CaCu2O4 in #53
functional: DFT-r2SCAN
CV,m at 50 K: 16.8 J/(mol K)
CV,m at 100 K: 51.1 J/(mol K)
CV,m at 200 K: 102.2 J/(mol K)
CV,m at 298 K: 130.9 J/(mol K)
CV,m at 600 K: 161.0 J/(mol K)
CV,m at 1000 K: 169.4 J/(mol K)

MoTa2W9 in #164, (11-20) in-plane biaxial strain of +0.8%
functional: PBEsol+DMFT
electronic specific heat coefficient: 9.07 mJ/(mol K²)

Zr3NbGa2C2 in P-6m2
functional: PBEsol+DMFT
electronic specific heat coefficient: 5.680 mJ/(mol K²)

La7Pd3 in P63mc
functional: DFT-r2SCAN
CV,m at 50 K: 169 J/(mol K)
CV,m at 100 K: 224 J/(mol K)
CV,m at 200 K: 243 J/(mol K)
CV,m at 298 K: 246 J/(mol K)
CV,m at 600 K: 249 J/(mol K)
CV,m at 1000 K: 249 J/(mol K)

CGe3Nd5 in #193
functional: DFT-r2SCAN
energy above the convex hull: 86 meV per atom
N(EF): 0.93 per eV per atom
unenhanced Sommerfeld coefficient γ: 19.80 mJ/(mol K²)
volumetric mass density: 6.88 g cm⁻³

InNb2Ta2 in #12
functional: DFT-r2SCAN
energy above the convex hull: 48 meV per atom
cohesive energy per atom: 6.25 eV per atom
N(EF): 0.89 per eV per atom
unenhanced Sommerfeld coefficient γ: 10.45 mJ/(mol K²)
volumetric mass density: 11.73 g cm⁻³
formation energy per atom including spin-orbit coupling: -0.016 eV per atom

Ba2Pt3Sr2 in #12
functional: DFT-r2SCAN
energy above the convex hull: 84 meV per atom
cohesive energy per atom: 4.27 eV per atom
N(EF): 0.38 per eV per atom
unenhanced Sommerfeld coefficient γ: 6.23 mJ/(mol K²)
volumetric mass density: 7.76 g cm⁻³
formation energy per atom including spin-orbit coupling: -0.682 eV per atom

AlAuBa in #198
functional: DFT-r2SCAN
energy above the convex hull: 0.0 meV per atom
cohesive energy per atom: 3.72 eV per atom
N(EF): 0.22 per eV per atom
unenhanced Sommerfeld coefficient γ: 1.59 mJ/(mol K²)
volumetric mass density: 6.98 g cm⁻³
formation energy per atom including spin-orbit coupling: -0.725 eV per atom